DFT results

compound  symmetry  system  functional  result
YIrGe (yttrium iridium germanide)  P-62m, No. 189  193Ir Mössbauer effect  r2SCAN meta-GGA  Ir isomer shift relative to Ir metal -0.34 mm/s
IrPtZn5  P4/mmm  193Ir Mössbauer spectrum  r2SCAN meta-GGA  Ir isomer shift relative to Ir metal 0.38 mm/s
Cr4RhIr  F-43m  193Ir Mössbauer spectrum  r2SCAN meta-GGA  Ir isomer shift relative to Ir metal 0.56 mm/s; electric quadrupole splitting at the iridium nucleus 0.00 mm/s
intermetallic Ca3IrAg2  Cmmm, No. 65  193Ir Mössbauer effect  r2SCAN meta-GGA  Ir isomer shift relative to Ir metal 1.67 mm/s
IrPtGe2 (iridium platinum germanide)  Pmc21, No. 26  193Ir Mössbauer effect  r2SCAN meta-GGA  Ir isomer shift relative to Ir metal -0.77 mm/s
Mg2NiIrGe2  Ibam  193Ir Mössbauer spectrum  r2SCAN meta-GGA  Ir isomer shift relative to Ir metal -0.33 mm/s